DFT results

PBEsol + SOC predicts that YTiPt6 in P4/mmm has an intrinsic resistivity at 300 K of 22.0 micro-ohm cm.